Simulation summary

compound  symmetry  functional  result
orthorhombic LiFePO4  Pnma, No. 62  HSE  volume of the unit cell (28 atoms) 291.2 Å³
trigonal CdZnTe2  P3m1, No. 156  GGA-PBE  volume of the unit cell 130.3 Å³; number of atoms in the cell 4; volume per atom 32.58 Å³
Rb5AgO2Te  P4/mmm  r²SCAN  volume of the unit cell 307.2 Å³; number of atoms in the cell 9
cubic Eu3Pd20As6  Fm-3m, No. 225  PBE+U  volume of the unit cell (116 atoms) 2033 Å³; volume per atom 17.53 Å³
tetragonal Cd2OTe  I-42d, No. 122  r²SCAN  volume of the unit cell 383.7 Å³; number of atoms in the cell 16
rhombohedral Ga2AlB2Sb5  R3m, No. 160  r2SCANh  volume of the unit cell (hexagonal axes) 730.7 Å³; number of formula units Z 3
tetragonal SnGeSe4  I-4, No. 82  PET-OMAD-S (machine-learned potential)  volume of the unit cell 337.5 Å³; number of formula units Z 2
Mg2Hg2Se3Te  Pm  GGA-PBEsol  volume of the unit cell 231.9 Å³; number of formula units Z 1; volume per atom 28.99 Å³